| formula | space group | case | method | computed min. direct gap [eV] |
|---|---|---|---|---|
| ReCuO4 | I-4, No. 82 | - | mBEEF | 1.576 |
| RbScTe2 | P63/mmc | -0.8% biaxial strain in the (0001) plane | r2SCAN | 1.670 |